DFT results

- CaFe2Si2N (space group I4/mmm, No. 139): HSE06 (remark: without LO-TO splitting) highest Γ-point phonon frequency 991 1/cm
- AuAg (space group P-6m2, No. 187): r2SCAN (remark: without LO-TO splitting) highest Γ-point phonon frequency 156 1/cm
- AgIrS2 (space group P-3m1, No. 164): GAM (remark: without LO-TO splitting) highest Γ-point phonon frequency 302 1/cm
- CaLa2Ru (space group P4/mmm, No. 123): PET-OMat-S (machine-learned potential) (remark: without LO-TO splitting) highest Γ-point phonon frequency 132 1/cm
- MgMn5O8 (space group I-4m2, No. 119): r2SCAN+U (remark: without LO-TO splitting) highest Γ-point phonon frequency 656 1/cm
- Ca2AgScTe4 (space group P2/m): r2SCAN+rVV10 (remark: has imaginary modes; without LO-TO splitting) highest Γ-point phonon frequency 238 1/cm
- ordered In0.5Al0.25Ga0.25S (space group P1, No. 1), on the lattice of In2AlGaSe4: PBEsol (remark: without LO-TO splitting) highest Γ-point phonon frequency 403 1/cm
- ordered Mg0.25Cd0.25Hg0.5S (space group Pm, No. 6): HSE06 (remark: without LO-TO splitting) highest Γ-point phonon frequency 330 1/cm
- ordered Cd0.5Zn0.5SiAs2 (space group I-4, No. 82): r2SCAN (remark: without LO-TO splitting) highest Γ-point phonon frequency 394 1/cm
- ZnSbF5 (space group P2_1/c, No. 14): r2SCAN (remark: without LO-TO splitting) highest Γ-point phonon frequency 567 1/cm
- Ba4N2HI (space group R-3m, No. 166): PBEsol (remark: without LO-TO splitting) highest Γ-point phonon frequency 705 1/cm
- WMo2Se2S4 (space group P3m1, No. 156): r2SCAN+rVV10 (remark: without LO-TO splitting) highest Γ-point phonon frequency 466 1/cm
- Ge2Si3C3 (space group P3m1, No. 156), +4.5% shear strain between [11-20] and [1-100]: r2SCAN (remark: without LO-TO splitting) highest Γ-point phonon frequency 812 1/cm
- La2MgMoO6 (space group P-1): r2SCAN+U (remark: without LO-TO splitting) highest Γ-point phonon frequency 717 1/cm
- Cu3Au-type Ni3Sn: HSE06 (remark: without LO-TO splitting) highest Γ-point phonon frequency 257 1/cm
- Li2ZnSiTe4 (space group I-42m, No. 121): PBEsol (remark: without LO-TO splitting) highest Γ-point phonon frequency 381 1/cm
- MgLaPt2P2 (space group P-3m1, No. 164): HSE06 (remark: without LO-TO splitting) highest Γ-point phonon frequency 321 1/cm
- CaTa2O6 (space group P4/mmm), on the lattice of SrTa2O6: r2SCAN (remark: without LO-TO splitting) highest Γ-point phonon frequency 884 1/cm
- NASICON-type BaTi4(PO4)6: r2SCAN (remark: without LO-TO splitting) highest Γ-point phonon frequency 1218 1/cm
- RbMgTeI (space group P3m1, No. 156): PET-OMAD-S (machine-learned potential) (remark: without LO-TO splitting) highest Γ-point phonon frequency 265 1/cm
- Ti2PdSb3 (space group P-4m2, No. 115), on the lattice of Hf2PdSb3: r2SCAN (remark: without LO-TO splitting) highest Γ-point phonon frequency 187 1/cm
- In2BPAs2 (space group Pm, No. 6): PET-OMAD-S (machine-learned potential) (remark: without LO-TO splitting) highest Γ-point phonon frequency 710 1/cm
- AgZn2GaTe4 (space group I-42m): r2SCAN (remark: without LO-TO splitting) highest Γ-point phonon frequency 205 1/cm
- LaY2In3Te6 (space group C2/m, No. 12): r2SCAN+rVV10 (remark: without LO-TO splitting) highest Γ-point phonon frequency 169 1/cm
- GePTe3 (space group R-3, No. 148): rVV10 (remark: without LO-TO splitting) highest Γ-point phonon frequency 266 1/cm
- CaMg2Ga2N4 (space group Cm): PBEsol (remark: without LO-TO splitting) highest Γ-point phonon frequency 732 1/cm
- Ni4Au (space group R-3m, No. 166), at 4 GPa: CHGNet 0.3.0 (machine-learned potential) (remark: without LO-TO splitting) highest Γ-point phonon frequency 284 1/cm
- CuAu2PS4 (space group P1, No. 1): r2SCAN (remark: without LO-TO splitting) highest Γ-point phonon frequency 501 1/cm
- TiSe2I2 (space group C2/m, No. 12), on the lattice of ZrSe2I2: r2SCAN+D3(BJ) (remark: without LO-TO splitting) highest Γ-point phonon frequency 336 1/cm
- Mg2Pd3Sn (space group P-3m1): PBEsol (remark: without LO-TO splitting) highest Γ-point phonon frequency 269 1/cm
- kotulskite (palladium monotelluride) (space group P6_3/mmc, No. 194), +1.2% uniaxial strain along [1-100]: PET-OMat-S (machine-learned potential) (remark: without LO-TO splitting) highest Γ-point phonon frequency 170 1/cm
- Cr3Si-type V3Pt, +2.4% biaxial strain in the (001) plane: MEAM (force field) (remark: without LO-TO splitting) highest Γ-point phonon frequency 261 1/cm